Calculated properties

formula  space group  system  lab value  method  remark  result
In6B  P1  -  -  DFT (r2SCAN)  -  ρ_calc 6.44 g cm⁻³; cohesive energy 2.90 eV atom⁻¹; Fermi-level density of states 0.22 per eV per atom
Rb2KNaI4  P2/m  -  -  r2SCAN+rVV10  -  electron occupation of the 4p subshell per rubidium atom 6.0; rubidium 4p band centre (filled states only, valence band top at zero) -9.49 eV; electron occupation of the 3p subshell per potassium atom 6.0; potassium 3p band centre (filled states only, valence band top at zero) -12.19 eV; electron occupation of the 5p subshell per iodine atom 5.7; iodine 5p band centre (filled states only, valence band top at zero) -0.60 eV
InCo3B  Pm-3m  -  -  DFT (r2SCAN)  -  lightness (L*) 76; a* (CIELAB colour) 0.00; color parameter b* 12; C*_ab 12
IrY2  Pnma  -  -  DFT (r2SCAN)  -  average volume per atom 24 Å³ per atom
InRhRuSc  Pmmm  -  -  DFT (r2SCAN)  -  elastic constant C44 80.1 GPa; elastic constant C55 92.4 GPa; elastic constant C66 77.7 GPa
LaCaN  P3m1  -  -  r2SCAN+rVV10  -  450 nm reflectance 16 %; 550 nm reflectance 25 %; 633 nm reflectance 36 %; 650 nm reflectance 38 %
SnHg  Pm-3m  -  SnHg (phase not stated): band gap 0 eV (a metal, no gap)  DFT (LDA)  -  calculated E_gap 0.0 eV
KCrMo2O8  P-3m1  -  -  r2SCAN+U  -  E_hull 6 meV/atom; ρ_calc 3.51 g cm⁻³
Mn3S4  Fd-3m  -  -  DFT (r2SCAN)  -  nearest-neighbour bond length d(Mn–S) 2.37 angstrom
C20H14ClNO2  P-1  -  -  r2SCAN+rVV10  -  E_hull 250 meV/atom; cohesive energy 5.31 eV atom⁻¹; ρ_calc 1.46 g cm⁻³
Ga2PtCa  Cmcm  -  -  DFT (r2SCAN)  -  elastic constant C11 164 GPa; elastic constant C12 57.4 GPa; elastic constant C13 89.6 GPa; elastic constant C22 95.4 GPa; elastic constant C23 27.3 GPa; elastic constant C33 98.0 GPa
AmMn4LaCa2O12  Pm  -  -  hybrid DFT (HSE06)  -  calculated E_gap 0.0 eV
PuCa2NaO6  P21/c  -  -  DFT (r2SCAN)  -  saturation magnetisation μ_0M_s 0.086 T
Ti5C4N  I4/m  dilute limit of Cu doping  -  DFT (r2SCAN)  -  solution enthalpy ΔH_sol of copper 2.56 eV; E_sol(Cu) at the solubility limit 2.56 eV; volume change per Cu solute atom 11.0 Å³; ΔH_sol(saturation) − ΔH_sol(elemental reference) 0.00 eV
La2Si2O7 glass  -  B_Si center, site-averaged, E_F at the VBM, referenced to α-rhombohedral B and elemental Si  -  DFT (r2SCAN)  the same calculation in HSE06 failed its lab check; a learned potential made the glass  ΔE_f (charge state 0) 3.34 eV; ΔE_f (charge state -1) 3.84 eV
Pa2ZnAl3  P63/mmc  -  -  DFT (r2SCAN)  -  imaginary part of the dielectric constant due to interband transitions at 3 eV 16; imaginary part of the dielectric constant due to interband transitions at 5 eV 10